Calculated properties

According to GGA-PBEsol, cubic Na2LiVH6 in Fm-3m, cubic has an electronic DOS in a window of about ±0.2 eV centered on the Fermi energy of 0.652 states/eV per atom, a spin polarization P close to the Fermi level of 100 %, a G_Hill of 26.94 GPa, a VRH-averaged elastic modulus E of 64.84 GPa, an elastic constant C11 of 70.81 GPa and an elastic constant C12 of 19.23 GPa.
At the r²SCAN level, Sc2Te3 in C2/c (at 6 GPa) shows an electronic DOS in a window of about ±0.2 eV centered on the Fermi energy of 0.056 states/eV per atom.
According to r²SCAN, the (110) surface of MgSc3Fe2 in P4/mmm (11.0 Å film) has an electronic DOS in a window of about ±0.2 eV centered on the Fermi energy of 0.826 states/eV per atom, a spin polarization P close to the Fermi level of -5.06 % and a largest local spin magnetic moment μ_spin of 2.779 μB.
According to r²SCAN, hexagonal YNiSn(10-10) in P-62m, hexagonal (6.2 Å film) has an electronic DOS in a window of about ±0.2 eV centered on the Fermi energy of 0.730 states/eV per atom.